{"compound": "TaBiSr2O6", "space_group": "#12", "method": "r2SCAN, of the electrons alone, at long wavelengths", "optical refractive index": 2.240, "linear birefringence": 0.034}
{"compound": "ZnCuYP2", "space_group": "#156", "method": "r2SCAN, of the electrons alone, at long wavelengths", "optical refractive index": 3.950, "linear birefringence": 0.167}
{"compound": "Ta2SrK2O7", "space_group": "#139", "method": "r2SCAN, of the electrons alone, at long wavelengths", "optical refractive index": 1.959, "linear birefringence": 0.111}
{"compound": "LiSbO2", "space_group": "#15", "method": "r2SCAN, of the electrons alone", "optical refractive index": 1.986, "linear birefringence": 0.107}
{"compound": "tetragonal KN3", "space_group": "I4/mcm", "method": "r2SCAN, of the electrons alone, at long wavelengths", "optical refractive index": 1.574, "linear birefringence": 0.222, "lab value": "size of the birefringence 0.14 (at 589 nm, approximate value)"}
{"compound": "scheelite-type VYO4", "space_group": "#88", "method": "r2SCAN, of the electrons alone, at long wavelengths", "optical refractive index": 2.144, "linear birefringence": 0.093, "lab value": "VYO4 (I41/amd): refractive index 1.97 (at 800 nm), size of the birefringence 0.2225 (single crystal, at 633 nm, 298 K)"}
{"compound": "Rb3TbCl6", "space_group": "R3", "method": "r2SCAN, of the electrons alone, at long wavelengths", "optical refractive index": 1.529, "linear birefringence": 0.008}
{"compound": "HfLiRbF6", "space_group": "#62", "method": "r2SCAN, of the electrons alone, at long wavelengths", "optical refractive index": 1.425, "linear birefringence": 0.001}
{"compound": "Cd(HCO2)(OH)", "space_group": "Pmn21", "method": "r2SCAN, of the electrons alone, at long wavelengths", "optical refractive index": 1.712, "linear birefringence": 0.145}
{"compound": "PdHgSe2", "space_group": "#12", "method": "r2SCAN, of the electrons alone", "optical refractive index": 3.618, "linear birefringence": 0.701}
{"compound": "Na3Dy2(BO3)3", "space_group": "Amm2", "method": "r2SCAN, of the electrons alone, at long wavelengths", "optical refractive index": 1.728, "linear birefringence": 0.030}
{"compound": "CdRbF3", "space_group": "#148", "method": "r2SCAN, of the electrons alone, at long wavelengths", "optical refractive index": 1.460, "linear birefringence": 0.022}
{"compound": "ZnLuF5", "space_group": "#8", "method": "r2SCAN, of the electrons alone, at long wavelengths", "optical refractive index": 1.513, "linear birefringence": 0.029}
{"compound": "α-NaFeO2-type SrHfN2", "space_group": "R-3m", "method": "r2SCAN, of the electrons alone, at long wavelengths", "optical refractive index": 2.928, "linear birefringence": 0.150}
{"compound": "MgB2C2", "space_group": "#140", "method": "r2SCAN, of the electrons alone, at long wavelengths", "optical refractive index": 3.700, "linear birefringence": 0.704}
{"compound": "BaKSb", "space_group": "#216", "method": "r2SCAN, of the electrons alone", "optical refractive index": 2.351, "linear birefringence": 0.000}